DFT results

At the r²SCAN with HSE06 band edges level, F_O in yttrium metaborate (space group Ibam) (site 8j at 0.07 0.16 0, in the growth that favours it most) shows a formation energy at the VBM for charge state +1 of -2.47 eV, a formation energy at the VBM for charge state 0 of 2.55 eV and a formation energy at the VBM for charge state -1 of 6.67 eV.

At the r²SCAN with HSE06 band edges level, La_Sr in La2SrO4 (space group Fd-3m) (in the growth that favours it most) (remark: further charges may be stable) shows a formation energy at the VBM for charge state +1 of -4.13 eV and a formation energy at the VBM for charge state -1 of 6.08 eV.

According to r²SCAN with HSE06 band edges, Sr_Rb in rubidium tetracyanoplatinate (space group Imma) (site 4e at 0 0.25 0.72, in equilibrium with the phases into which the crystal would decompose) (remark: further charges may be stable) has a formation energy at the VBM for charge state +1 of -1.68 eV.

At the r²SCAN with HSE06 band edges level, Cr on Ga's site in Ga7BN8 (space group Cm) (site 4b at 0.34 0.24 0.17, in the growth that favours it most) shows a formation energy at the VBM for charge state -3 of 12.01 eV.

At the r²SCAN with HSE06 band edges level, Zn_Ag in wurtz-kesterite ZnAg2SiS4 (site 2a at 0.23 0.32 0.75, in the growth that favours it most) shows a formation energy at the VBM for charge state +1 of -0.79 eV and a formation energy at the VBM for charge state -1 of 5.03 eV.

At the r²SCAN with HSE06 band edges level, C_P in BeSiP2 (space group I-42d) (in the growth that favours it most) shows a formation energy at the VBM for charge state 0 of 2.45 eV and a formation energy at the VBM for charge state -1 of 2.54 eV.

At the r²SCAN with HSE06 band edges level, Sr on Ag's site in AgGa3As2Se2 (space group P-4m2) (in the growth that favours it most) shows a formation energy at the VBM for charge state +1 of 0.93 eV, a formation energy at the VBM for charge state 0 of 1.87 eV and a formation energy at the VBM for charge state -1 of 3.37 eV.

At the r²SCAN with HSE06 band edges level, Ba_Sr in SrBa2O3 (space group Immm) (in the growth that favours it most) shows a formation energy at the VBM for charge state -1 of 4.13 eV.

According to r²SCAN+rVV10 with HSE06 band edges, V_Se in Al2BiSe4 (space group P4/nnc) (in the growth that favours it most) has a formation energy at the VBM for charge state -4 of 11.96 eV.

According to r²SCAN+rVV10 with HSE06 band edges, S on As's site in CdIn4As4S (space group R3m) (site 3a at 0 0 0.95, in the growth that favours it most) (remark: Its formation energy is below zero at every Fermi level, so either the crystal takes up this defect in bulk, or a competing phase that would limit it isn't listed) has a formation energy at the VBM for charge state +1 of -0.57 eV and a formation energy at the VBM for charge state 0 of -0.11 eV.

At the r²SCAN+rVV10 with HSE06 band edges level, Br on Se's site in 3R-MoSe2 (space group R3m) (site 3a at 0 0 0.42, in the growth that favours it most) shows a formation energy at the VBM for charge state +1 of 0.41 eV and a formation energy at the VBM for charge state 0 of 1.60 eV.

According to r²SCAN with HSE06 band edges, Sr_In in In2Sr2O5 (space group C2/m) (in the growth that favours it most) (remark: further charges may be stable) has a formation energy at the VBM for charge state 0 of 0.99 eV and a formation energy at the VBM for charge state -1 of 2.28 eV.

At the r²SCAN+rVV10 with HSE06 band edges level, F on Te's site in Sr3TeS2 (space group Immm) (in the growth that favours it most) shows a formation energy at the VBM for charge state +1 of -1.55 eV and a formation energy at the VBM for charge state 0 of 0.70 eV.

According to r²SCAN with HSE06 band edges, Rh_Sb in RhBa4SbO8 (space group Cmmm) (in the growth that favours it most) (remark: further charges may be stable) has a formation energy at the VBM for charge state -2 of 2.93 eV.

At the r²SCAN with HSE06 band edges level, Mg_Ga in Ga2Ag2TeS3 (space group C2) (in the growth that favours it most) shows a formation energy at the VBM for charge state 0 of 1.63 eV and a formation energy at the VBM for charge state -1 of 1.72 eV.

According to r²SCAN with HSE06 band edges, Ta vacancy in ZnTa2O6 (space group Pbcn) (site 4c at 0 0.78 0.25, in the growth that favours it most) has a formation energy at the VBM for charge state +3 of 4.27 eV, a formation energy at the VBM for charge state +2 of 5.30 eV, a formation energy at the VBM for charge state 0 of 7.57 eV, a formation energy at the VBM for charge state -1 of 9.19 eV, a formation energy at the VBM for charge state -2 of 11.03 eV and a formation energy at the VBM for charge state -3 of 12.78 eV.